Calculated properties

Calculations on SrGeCl6 [Fm-3m, no. 225] with HISS yield a lowest q = 0 optical phonon frequency ν_opt (minus sign if imaginary) of -49.36 cm^-1.

Calculations on L12 Mg3In [Pm-3m] with DFT (PBEsol) yield a lowest q = 0 optical phonon frequency ν_opt (minus sign if imaginary) of 127.2 cm^-1, an electron-phonon mass enhancement parameter λ of 0.372 and an electron mean free path at 300 K of 15.82 nm.

With SevenNet-0 (machine-learned potential), we obtain for CaRu2Al3 [P4/mmm, no. 123] a lowest q = 0 optical phonon frequency ν_opt (minus sign if imaginary) of 82.98 cm^-1.

Calculations on Cu2ZnCl4 [P-42m, no. 111] (same cell size and shape as Cu2ZnBr4) with GFN1-xTB (tight binding) yield a lowest q = 0 optical phonon frequency ν_opt (minus sign if imaginary) of 77.91 cm^-1.

With PET-MAD-S 1.6 (machine-learned potential), we obtain for Zr3Ga5 [Pmmm, no. 47] a lowest q = 0 optical phonon frequency ν_opt (minus sign if imaginary) of 83.60 cm^-1.

Calculations on KSiO2H [Cmcm, no. 63] (same cell size and shape as KCO2H) with r2SCAN meta-GGA yield a lowest q = 0 optical phonon frequency ν_opt (minus sign if imaginary) of -464.1 cm^-1, an average electronic part of the relative permittivity of 2.787 and a long-wavelength index of refraction (isotropic average) of 1.669.

With r2SCAN meta-GGA, we obtain for γ′-Ni3Al [Pm-3m] (+3.6% biaxial strain in the (110) plane, other dimensions held) a lowest q = 0 optical phonon frequency ν_opt (minus sign if imaginary) of 186.9 cm^-1.

Calculations on GaAl5SbAs5 [P3m1, no. 156] (biaxially strained by -3% in the (0001) plane) with HSE06 hybrid DFT yield a lowest q = 0 optical phonon frequency ν_opt (minus sign if imaginary) of 39.42 cm^-1.

With DFT (PBEsol), we obtain for Al4NP3 [Amm2, no. 38] a lowest q = 0 optical phonon frequency ν_opt (minus sign if imaginary) of 91.50 cm^-1.

Calculations on FePt2Ni [P4/mmm, no. 123] (biaxially strained by +1% in the (001) plane) with HSE06 hybrid DFT yield a lowest q = 0 optical phonon frequency ν_opt (minus sign if imaginary) of 104.0 cm^-1.

Calculations on MgTe [F-43m] (+1% uniaxial strain along [001]) with r2SCAN meta-GGA yield a lowest q = 0 optical phonon frequency ν_opt (minus sign if imaginary) of 236.6 cm^-1, an average electronic part of the relative permittivity of 4.957, a long-wavelength index of refraction (isotropic average) of 2.226 and a refractive index difference n_e − n_o of 0.005.

Calculations on V4Ta [R-3m, no. 166] with DFT (PBEsol) yield a lowest q = 0 optical phonon frequency ν_opt (minus sign if imaginary) of 152.0 cm^-1, a basal-plane resistivity due to electron-phonon scattering at 300 K of 38.09 μΩ cm, a phonon resistivity ρ_ph parallel to c at T = 300 K of 36.51 μΩ cm, an electron-phonon mass enhancement parameter λ of 1.281 and an electron mean free path at 300 K of 1.563 nm.

Calculations on MoCo3Si4 [R3, no. 146] with DFT (PBEsol) yield a lowest q = 0 optical phonon frequency ν_opt (minus sign if imaginary) of 147.5 cm^-1.

With PET-OMat-S (machine-learned potential), we obtain for Pb3MoO6 [R-3, no. 148] a lowest q = 0 optical phonon frequency ν_opt (minus sign if imaginary) of -28.61 cm^-1.

Calculations on VB2 [R-3m, no. 166] (-1.6% [0001] uniaxial strain) with HSE06 hybrid DFT yield a lowest q = 0 optical phonon frequency ν_opt (minus sign if imaginary) of 301.8 cm^-1.

With DFT (PBEsol), we obtain for MgZn2F6 [P-31m, no. 162] (under 16 GPa) a lowest q = 0 optical phonon frequency ν_opt (minus sign if imaginary) of 20.97 cm^-1, an average electronic part of the relative permittivity of 2.448 and a long-wavelength index of refraction (isotropic average) of 1.565.